First-principles data

| crystal | space group | case | method | result |
|---|---|---|---|---|
| monoclinic intermetallic Ag2Tl | #8 | on the lattice of Ag2Al | r2SCAN | average nearest-neighbour interatomic distance 2.775 Å; average distance from the Tl site to its 12 nearest neighbors 2.881 Å |
| trigonal gold titanium fluoride (Au2TiF6) | #162 | on the lattice of Ag2TiF6 | r2SCAN | average nearest-neighbour interatomic distance 1.996 Å; average distance from the Au site to its 6 nearest neighbors 2.450 Å |
| (010) orthorhombic intermetallic CaRhBi surface | #62 | 9.3 Å film | r2SCAN | average nearest-neighbour interatomic distance 2.737 Å; slab thickness between the outermost nuclei 7.794 Å; smallest interatomic separation 2.615 Å |
| LaCuO3 | R-3c | -1.5% biaxial strain in the (10-10) plane, other dimensions held | r2SCAN | average nearest-neighbour interatomic distance 2.031 Å; d_min(Cu–first shell) 1.918 Å; largest Cu–ligand distance in the first coordination shell 1.930 Å |